DFT results

Compound; Space group; Functional; Result
Hf3ZrIn2; P-3m1; PET-OMAD-S (machine-learned potential); "unit cell volume 127.2 Å³; number of atoms in the cell 6"
BaSrPBr; R3m, #160; PET-MAD-S 1.6 (machine-learned potential); unit cell volume (hexagonal axes, 12 atoms) 415.7 Å³
KTbS2; R-3m, #166; r2SCAN+rVV10; "unit cell volume (hexagonal axes) 307.8 Å³; number of atoms in the cell 12"
Ag2NiFeF7; Imma, #74; r2SCAN+U; "unit cell volume (44 atoms) 581.7 Å³; volume per atom 13.22 Å³"
Mg3TiIr4; P4/mmm, #123; LAK; unit cell volume (8 atoms) 119.2 Å³
W2Pt3Pd; Pmm2, #25; EAM (force field); "unit cell volume 96.59 Å³; number of formula units Z 1; volume per atom 16.10 Å³"
FeCo2NiN; P4/mmm, #123; r2SCAN+rVV10; "unit cell volume 51.09 Å³; number of formula units Z 1; volume per atom 10.22 Å³"
SnCdO2; P4mm; PBE+D3(BJ); "unit cell volume 68.11 Å³; number of atoms in the cell 4; volume per atom 17.03 Å³"
hcp Hf; P63/mmc; DFT (PBE); "unit cell volume 45.10 Å³; number of atoms in the cell 2; volume per atom 22.55 Å³"
RhRu3; P-6m2; DFT (PBEsol); unit cell volume (4 atoms) 53.45 Å³
MnCo2NiC2; C222; DFT (PBE); unit cell volume (Z = 6) 337.3 Å³
V2Si2O7; Fd-3m, #227; r2SCAN+U; unit cell volume (Z = 8) 759.4 Å³